Within r2SCAN+rVV10, Mg4CdSe5 (space group P3m1, no. 156) is found to have a bulk modulus of 51 GPa.
Rh (space group R-3m) was studied in r²SCAN, where its bulk modulus equals 282 GPa. Measurements on Rh (Fm-3m) find a bulk modulus of 270.4 GPa (300 K).
GaB2P2Sb (space group P3m1, no. 156) was studied in GGA-PBEsol, where its bulk modulus equals 108 GPa.
Cs2NaTaTe4 (space group C2/c, no. 15) was studied in r2SCAN+rVV10, where its bulk modulus equals 11 GPa.
calcium metagermanate (CaGeO3) (space group C2/c, no. 15) was studied in r²SCAN, where its bulk modulus equals 95 GPa. Experimentally, CaGeO3 (perovskite, Pnma) has a bulk modulus of 198 GPa.
CaBiSbO4 (space group Cm) was studied in SevenNet-l3i5 (machine-learned potential), where its bulk modulus equals 36 GPa.
TmAgP2Se6 (space group P-31c, no. 163) was studied in r2SCAN+rVV10, where its bulk modulus equals 27 GPa.
Within LDA, CoNi2Sb3 (space group R-3c, no. 167) is found to have a bulk modulus of 149 GPa.
Mg8In2Sn (space group C2/m) was studied in r²SCAN, where its bulk modulus equals 45 GPa.
CeZnGa (space group P6_3/mmc, no. 194) was studied in r²SCAN, where its bulk modulus equals 62 GPa.
Within r²SCAN, Ca3Cu2 (space group P4/mbm) is found to have a bulk modulus of 34 GPa.
Nb4NiGe (space group I422, no. 97) was studied in r²SCAN, where its bulk modulus equals 197 GPa.